DFT results

Compound, Symmetry, System, Method, γ [mJ/(mol K²)]
Mg4RhAu, "P2/m, #10", -, PBEsol+DMFT, 5.466
TiAlC2, "P4/mmm, #123", -, PBEsol+DMFT, 5.372
MoSn4S8Se2, "P3m1, #156", -, PBEsol+DMFT, 6.81
chromium diarsenide (CrAs2), "Cmc21, #36", -, PBEsol+DMFT, 4.335
BaCoNiSb2, "I-4m2, #119", -, PBEsol+DMFT, 22.230
Nb2VBi, P4/mmm, -, PBEsol+DMFT, 8.488
Zr3Ni3Al2Ga, Amm2, on the lattice of Zr3Pt3Al2Ga, PBEsol+DMFT, 11.385
Nb5Mo4Fe, "P4/mmm, #123", -, PBEsol+DMFT, 19.30
NbPt2S2Se4, "P3m1, #156", -, PBEsol+DMFT, 8.883
CoNiRhSe4, Cm, -, PBEsol+DMFT, 15.421
ZrTiAg, "Cm, #8", -, PBEsol+DMFT, 4.251
Nb4CuIn, "I422, #97", -, PBEsol+DMFT, 12.024
Ti2AgAl3, "R-3m, #166", -, PBEsol+DMFT, 20.400
CoNi3Cu2, "Pmn21, #31", "(100)-oriented surface, 3.7 Å thick", PBEsol+DMFT, 152.70
VNi3Se4, "P-42m, #111", -, PBEsol+DMFT, 42.232
Nb4NiAs, "P4/mcc, #124", "(101)-oriented surface, 3.9 Å thick", PBEsol+DMFT, 11.796
Ti4Pt2Si3Ge, "Amm2, #38", -, PBEsol+DMFT, 19.44
Co6NiTa2Si2, P3m1, -, PBEsol+DMFT, 24.83
Zr3NbMg2C2, "P3m1, #156", "ordering with P3m1 symmetry, 17% of pairs unlike", PBEsol+DMFT, 21.904
La4Co3Zn, Pmm2, on the lattice of La4Pt3Zn, PBEsol+DMFT, 40.576
NbW2Ta, "Immm, #71", -, PBEsol+DMFT, 6.652
YFe4As2, "P42/mnm, #136", -, PBEsol+DMFT, 49.140
CaFe2Si2, "I4/mmm, #139", "+2% strain along the [100] axis, no transverse cell relaxation", PBEsol+DMFT, 46.595
VNiIrPt, "Pmmm, #47", -, PBEsol+DMFT, 13.704
Pt2Ni5, "C2/m, #12", "(100)-oriented surface, 7.9 Å thick", PBEsol+DMFT, 123.90
PtNi6Au, P4/mmm, -0.75% biaxial strain in the (001) plane, PBEsol+DMFT, 99.52
PtMoO4, "P2/c, #13", -, PBEsol+DMFT, 6.966
ScTiAl6, "P-6m2, #187", -, PBEsol+DMFT, 9.616
Ni2SSe2, "R-3m, #166", pressure: 6 GPa, PBEsol+DMFT, 8.155
manganese tetraboride (MnB4), "Pnnm, #58", "ε_[001] = +0.75%, uniaxial", PBEsol+DMFT, 9.520
YNiSiN, P4/nmm, -, PBEsol+DMFT, 4.420
Mo2Pd3, I4/mmm, "(001) surface, 9.9 Å film", PBEsol+DMFT, 10.795